Calculations on LiICl6 (space group No. 148) with r2SCAN+rVV10 yield a ρ of 2.96 g cm⁻³, a signed distance to the hull of all other phases (positive above) of 51 meV per atom and an energy of cohesion of 2.08 eV/atom. Calculations on Sb2O5 (space group No. 15) with r2SCAN meta-GGA yield a ρ of 6.65 g cm⁻³, a signed distance to the hull of all other phases (positive above) of -127 meV per atom and an energy of cohesion of 4.17 eV/atom. When Sb2O5 (C2/c) is measured, the density is 6.7 g/cm³ and the cohesive energy is 4.2 eV per atom. With r2SCAN meta-GGA, we obtain for YCuTe2 (space group P3m1) a ρ of 6.00 g cm⁻³, a signed distance to the hull of all other phases (positive above) of 30 meV per atom and an energy of cohesion of 4.20 eV/atom. With r2SCAN+rVV10, we obtain for Ca2P2Se6 (space group No. 14) a ρ of 4.14 g cm⁻³, a signed distance to the hull of all other phases (positive above) of -94 meV per atom and an energy of cohesion of 3.84 eV/atom. With DFT (PBEsol), we obtain for Ti2TaC2N (space group P-3m1) a ρ of 8.630 g cm⁻³, an average distance from each atom to its closest neighbor of 2.150 Å, a unit cell dimension a of 3.060 Å, a length of lattice vector c of 7.467 Å and a ⟨dNN⟩ (Ti site, 6-fold coordination) of 2.144 Å. With r2SCAN meta-GGA, we obtain for Sn3Ca (space group No. 221) a ρ of 6.18 g cm⁻³, an energy of cohesion of 3.32 eV/atom and an electronic DOS g(EF) of 0.24 per eV per atom. In the lab, it shows a density of 5.989 g/cm³ (298 K). With r2SCAN meta-GGA, we obtain for Li4BN5 (space group No. 166) a ρ of 1.55 g cm⁻³ and an energy of cohesion of 4.19 eV/atom. Calculations on cubic perovskite NbBaO3 (space group No. 221) with r2SCAN+rVV10 yield a ρ of 6.76 g cm⁻³, a signed distance to the hull of all other phases (positive above) of -35 meV per atom, an energy of cohesion of 6.70 eV/atom and an electronic DOS g(EF) of 0.25 per eV per atom.